With r2SCAN+rVV10, we obtain for Cs2HfS3 (Cmcm) a ΔE_hull of 0.0 meV/atom, an energy of cohesion of 4.70 eV/atom, a D_calc of 4.57 g/cm³ and an E_form (SOC) of -1.783 eV/atom.
Calculations on tetragonal ScCrAsO6 (P42nm, no. 102) with r2SCAN+U yield a ΔE_hull of 135 meV/atom and a D_calc of 4.89 g/cm³.
Calculations on trigonal Nd2H2I3Br (P3m1, no. 156) with r2SCAN+rVV10 (remark: 4f levels left out) yield a ΔE_hull of 3 meV/atom, a D_calc of 5.71 g/cm³ and an E_form (SOC) of -1.507 eV/atom.
Calculations on monoclinic silver chromite (P2/c, no. 13) with r2SCAN+U yield a ΔE_hull of 0.0 meV/atom and a D_calc of 6.66 g/cm³. Measurements on AgCrO2 (R-3m) find a density of 6850 kg/m³.